{"compound": "GaAs", "system": "boron–copper complex (B_Ga–Cu_Ga)", "method": "HSE06", "net spin moment (charge -1) [μB]": 1, "net spin moment (charge -2) [μB]": 0}
{"compound": "4H-SiC", "space_group": "P6₃mc, hexagonal", "system": "carbon–titanium complex (C_Si–Ti_Si)", "method": "HSE06", "net spin moment (charge 0) [μB]": 0, "net spin moment (charge -1) [μB]": 1}
{"compound": "monoclinic HfO₂", "space_group": "P2₁/c, monoclinic", "system": "silicon–strontium complex (Si_Hf–Sr_Hf)", "method": "HSE06", "remark": "some electrons of Si_Hf–Sr_Hf(-4) may be the host's own", "net spin moment (charge -4) [μB]": 0}
{"compound": "α-Al₂O₃", "system": "fluorine–vacancy complex (F_O–V_Al)", "method": "HSE06", "remark": "F_O–v_Al(+3) can rearrange into a lower defect; the host may rearrange around F_O–v_Al(+3); another spin is within 0.1 eV", "net spin moment (charge +3) [μB]": 1}